formula	space group	theory	superconducting temperature at other mu star (0.10) [K]	superconducting temperature at other mu star (0.16) [K]
pyrite CuTe2	-	r2SCAN	2.3	1.0
tetragonal ZrGeSb	No. 129	r2SCAN	0.44	0.00